Computed values

* Al₄TeSe₂S in P3m1, no. 156: PBE+D3(BJ) unit cell volume 201.3 Å³, number of formula units Z 1
* InAlWO6 in P-31c: MACE-MPA-0 (machine-learned potential) unit-cell volume 206.0 Å³, number of atoms in the cell 18